{"formula": "VSbO2F6", "sg": "P-1", "case": "electrons", "xc": "r²SCAN + spin-orbit coupling", "remark": "The electrons are so heavy that they may hop rather than move in bands, which the calculation assumes", "Seebeck coefficient at 300 K (doping 1e+18 per cm³) [μV/K]": -769, "Seebeck coefficient at 300 K (doping 1e+19 per cm³) [μV/K]": -570, "Seebeck coefficient at 300 K (doping 1e+20 per cm³) [μV/K]": -371, "Seebeck coefficient at 300 K (doping 1e+21 per cm³) [μV/K]": -165}